First-principles data

Li2Mn3V2Cl12 (C2/m) by DFT (PBE) → unit cell volume (38 atoms) 797.2 Å³
MoRh3 (Pm-3m) by DFT (r2SCAN) → unit cell volume 56.17 Å³, number of atoms in the cell 4, volume per atom 14.04 Å³
SnClI (C2/m) by DFT (LDA) → unit cell volume (12 atoms) 382.0 Å³, volume per atom 31.83 Å³
KAgHgS2 (P-1) by DFT (PBEsol) → unit cell volume (Z = 2) 262.7 Å³
Y4HfC5 (I4/m) by GAM → unit cell volume (Z = 2) 312.0 Å³
VNbCN (Pmm2) by DFT (PBE) → unit cell volume 94.03 Å³, number of formula units Z 2
WSi (Cmmm) by DFT (PBEsol) → unit cell volume (4 atoms) 56.88 Å³
Zr4CuN2 (I4/mmm) by DFT (r2SCAN) → unit cell volume (14 atoms) 214.5 Å³, volume per atom 15.32 Å³
CoFe5 (Amm2) by DFT (r2SCAN) (remark: doubtful: it relaxed to a cell whose proportions differ from the given one's by over 8%) → unit cell volume 143.0 Å³, number of atoms in the cell 12, volume per atom 11.92 Å³
RbO4Cl (I-42m) by MS2 → unit cell volume 235.1 Å³, number of formula units Z 2, volume per atom 19.59 Å³
V6Cr4MoIn (Immm) by SevenNet-l3i5 (machine-learned potential) → unit cell volume 330.5 Å³, number of atoms in the cell 24
Sb2O3 (Iba2) by DFT (r2SCAN) → unit cell volume (20 atoms) 348.2 Å³, volume per atom 17.41 Å³
Ca2LaNbO6 (Pmm2) by DFT (PBEsol) → unit cell volume (10 atoms) 170.1 Å³
Ga2Al2PAs3 (P3m1) by PBEsol+D3(BJ) → unit cell volume 174.0 Å³, number of formula units Z 1
Mg2SeBr2 (P-3m1) by PET-OMAD-S+D3(BJ) (machine-learned potential) → unit cell volume 113.0 Å³, number of formula units Z 1
Mg4Zr5Zn (P4/mmm) by DFT (r2SCAN) → unit cell volume 217.7 Å³, number of formula units Z 1
Ta3W2Ru (P4/mmm) by DFT (PBEsol) → unit cell volume 97.19 Å³, number of atoms in the cell 6, volume per atom 16.20 Å³
HfAgAsO (P4/nmm) by DFT (r2SCAN) → unit cell volume 125.9 Å³, number of atoms in the cell 8, volume per atom 15.74 Å³
CrP2 (P-6m2) by DFT (r2SCAN) → unit cell volume 43.12 Å³, number of formula units Z 1
GeSe2 (I-42d) by DFT (r2SCAN) → unit cell volume (12 atoms) 338.2 Å³
Sn3GeO8 (Immm) by hybrid DFT (HSE06) → unit cell volume (24 atoms) 272.4 Å³
ReIrSi2 (P21) by r2SCAN+rVV10 → unit cell volume (Z = 2) 108.6 Å³
Fe2Ni (I4/mmm) by DFT (r2SCAN) → unit cell volume (6 atoms) 69.42 Å³
ZnInPS (I2_12_12_1) by DFT (r2SCAN) → unit cell volume 363.5 Å³, number of atoms in the cell 16